Calculated properties

With r2SCAN+rVV10, we obtain for the interface between Mo(110) and lithium niobate-type LiTaO3(11−20) a spacing of 1.50 Å.
Calculations on Fe8Co2Si(112) (C2/m, No. 12) with r²SCAN yield a work function of 4.8 eV.
With DFT-LDA, we obtain for Fe5Pt (Cmmm, No. 65) a net magnetic moment of 2.2 μB per atom.
With PET-OMAD-S+D3(BJ) (machine-learned potential), we obtain for MgHg6Se5Te2 (R3m, No. 160) a lowest optical phonon at the zone centre (negative if imaginary) of 10.53 cm⁻¹.
Calculations on Nb5Mn4Ru (P4/mmm) (+1% biaxial strain in the (001) plane) with r²SCAN (remark: doubtful: the average over energy may be far from the value at the Fermi level itself, and can even change the other way) yield a density of states within about 0.2 eV of the Fermi level of 0.413 states/eV per atom.
With HSE, we obtain for Al replacing Zr paired with Sc replacing Zr (Al_Zr–Sc_Zr) in monoclinic ZrO2 (P2_1/c, No. 14) a binding energy (positive if they attract) (Fermi level at mid-gap) of -0.08 eV and a binding energy (positive if they attract) (Fermi level at the conduction band's bottom) of -0.08 eV.
Calculations on CaAg2SnS4 (I222, No. 23) with r²SCAN yield a volume of 24 Å³ per atom.
Calculations on F replacing O (F_O) in Ca2LaNbO6 (Pc, No. 7) (Wyckoff position 2a (0.97, 0.47, 0.81)) with r2SCAN with HSE06 band edges (remark: further charges may be stable) yield a unpaired electrons (charge +1) of 0.00 and a unpaired electrons (charge 0) of 1.